{"formula": "Mo2AlRh", "sg": "P4/mmm, tetragonal", "xc": "BEEF-vdW", "DOS within ~0.2 eV of EF [states/eV per atom]": 0.633, "mean Fermi velocity ⟨vF⟩ [10⁵ m/s]": 3.298}
{"formula": "Mg2Pt4B", "sg": "Cmmm, orthorhombic", "case": "at 9 GPa", "xc": "vdW-DF3-opt1", "DOS within ~0.2 eV of EF [states/eV per atom]": 0.288}
{"formula": "TaFeIrZn", "sg": "F-43m, cubic", "xc": "PBEsol+SOC", "DOS within ~0.2 eV of EF [states/eV per atom]": 0.230}
{"formula": "CrRh6Au", "sg": "P4/mmm, tetragonal", "xc": "AM05", "DOS within ~0.2 eV of EF [states/eV per atom]": 1.049, "spin polarization near the Fermi level [%]": 10.49, "largest local spin magnetic moment μ_spin [μ_B]": 0.600}